DFT results

At the r2SCAN level, TiAl3-type TaPd3 (at 600 K) shows a median heat-carrier MFP of 6.9 nm, a median group speed of heat-conducting phonon modes of 2.1 km s⁻¹ and a median τ of heat-carrying phonons of 3.4 ps. According to r2SCAN, Mg1 O6 Pt1 Sc2 (R-3, #148) (at 300 K) has a median heat-carrier MFP of 52 nm, a median group speed of heat-conducting phonon modes of 3.5 km s⁻¹ and a median τ of heat-carrying phonons of 14 ps. At the r2SCAN level, Li3VO4 (Pnma) (at 600 K) shows a median heat-carrier MFP of 22 nm, a median group speed of heat-conducting phonon modes of 3.4 km s⁻¹ and a median τ of heat-carrying phonons of 5.4 ps. At the r2SCAN+rVV10 level, CdI2-type magnesium chloride (at 600 K) shows a median heat-carrier MFP of 7.1 nm, a median group speed of heat-conducting phonon modes of 3.2 km s⁻¹ and a median τ of heat-carrying phonons of 2.0 ps. At the r2SCAN level, KTb2CuS4 (Cmcm) (at 300 K) shows a median heat-carrier MFP of 34 nm, a median group speed of heat-conducting phonon modes of 2.2 km s⁻¹ and a median τ of heat-carrying phonons of 16 ps.